SCAN run on monoclinic LiSrBO3 [#14] finished: unit cell volume (Z = 4) = 278.2 Å³, volume per atom = 11.59 Å³
DFT-r2SCAN run on rhombohedral AlGaP2 [#160] finished: unit cell volume (hexagonal axes) = 244.5 Å³, number of formula units Z = 3
PET-OMAD-S (machine-learned potential) run on hexagonal AuHg [#194] finished: unit cell volume = 88.35 Å³, number of atoms in the cell = 4
DFT-r2SCAN run on rhombohedral Mg2Al3TiS8 [#166] finished: unit cell volume (hexagonal axes, 42 atoms) = 806.8 Å³
r²SCAN+rVV10 run on rhombohedral ordered AsGaS1.5Te1.5 [#160] finished: unit cell volume (hexagonal axes, 30 atoms) = 699.6 Å³
PET-OMat-S (machine-learned potential) run on TaRhCo [P63/mmc] finished: unit cell volume = 83.71 Å³, number of atoms in the cell = 6
rev-vdW-DF2 run on trigonal TiHf2S3Se3 [#156] finished: unit cell volume (Z = 1) = 201.4 Å³
DFT-PBEsol run on rhombohedral AgCu4CoSn2 [#160] finished: unit cell volume (hexagonal axes, Z = 3) = 343.4 Å³, volume per atom = 14.31 Å³